DFT results

Within HSE06, the S-Mg pair (SO–MgSi) in α-quartz silica is found to have an E$_b$ ((Mg$_{Si}$-S$_{O}$)$^{-1}$ from Mg$_{Si}^{-1}$ + S$_{O}^{0}$, positive = bound) of 2.10 eV and an E$_b$ ((Mg$_{Si}$-S$_{O}$)$^{-2}$ from Mg$_{Si}^{-2}$ + S$_{O}^{0}$, positive = bound) of 0.71 eV.
Within HSE06, the F-Al pair (FO–AlZn) in IGZO in P2/m (ordered alloy) is found to have an E$_b$ ((Al$_{Zn}$-F$_{O}$)$^{+2}$ from Al$_{Zn}^{+1}$ + F$_{O}^{+1}$, positive = bound) of -0.42 eV.
Within r²SCAN, O on N's site next to interstitial N in wurtzite GaN in P63mc is found to have an E$_b$ ((O$_{N}$-N$_{i}$)$^{0}$ from O$_{N}^{+1}$ + N$_{i}^{-1}$, positive = bound) of 1.35 eV.
The La-Ca pair (LaHf–CaHf) in monoclinic hafnium oxide was studied in HSE06 (remark: the host may rearrange around Ca_Hf–La_Hf(0); the host may rearrange around Ca_Hf(0)), where its E$_b$ (neutral pair from neutral constituents, positive = bound) equals 0.89 eV.